r2SCAN gives Y3Mg3ZnAl2 (No. 189) a mean net atomic charge of Y from Bader analysis of 1.46 e, a mean net atomic charge of Mg from Bader analysis of 1.30 e, a mean net atomic charge of Zn from Bader analysis of -2.96 e and a mean net atomic charge of Al from Bader analysis of -2.65 e.
LDA gives HfTiN2S (No. 107) (under biaxial strain of -1% in the (001) plane) an energy relative to the unstrained structure of 2.476 meV atom⁻¹ and an average in-plane stress (σxx + σyy)/2 (tensile > 0) of -2.240 GPa.
r2SCAN predicts that Ni8SbAs2 (No. 12) has a mean net atomic charge of Ni from Bader analysis of 0.02 e, a mean net atomic charge of Sb from Bader analysis of 0.25 e and a mean net atomic charge of As from Bader analysis of -0.22 e.
r2SCAN predicts that Zr6C3N2 (No. 12) has a bulk modulus B0 of 204 GPa.